At the PBE level, orthorhombic Ta₂SiGe (space group Pmmm, no. 47) shows a volume of the conventional unit cell of 65.83 Å³ and a number of formula units Z of 1. At the PBEsol level, triclinic SnCdAg₂S₂Se₂ (space group P1, no. 1) shows a volume of the conventional unit cell of 611.1 Å³ and a number of formula units Z of 3. At the PBEsol level, rhombohedral Gd₄Rb₃CsTe₈ (space group R-3m, no. 166) shows a volume of the conventional unit cell (hexagonal axes) of 1784 Å³, a number of atoms in the cell of 48 and a volume per atom of 37.16 Å³. According to PBEsol, CaLiSb2 (space group I4/mmm) has a volume of the conventional unit cell (16 atoms) of 391.9 Å³. At the PET-OMat-S (machine-learned potential) level, trigonal V₅ZrCN₅ (space group P3m1, no. 156) shows a volume of the conventional unit cell of 111.1 Å³ and a number of atoms in the cell of 12. At the rVV10 level, W2SeTe3 (space group Pmc21) shows a volume of the conventional unit cell of 304.9 Å³ and a number of formula units Z of 2. According to AM05, cubic Ta (space group Fd-3m, no. 227) has a volume of the conventional unit cell of 437.7 Å³ and a number of atoms in the cell of 24. At the r2SCAN+D3(BJ)-ATM+SOC level, rhombohedral RhCuS₂ (space group R-3m, no. 166) shows a volume of the conventional unit cell (hexagonal axes) of 215.6 Å³ and a number of atoms in the cell of 12.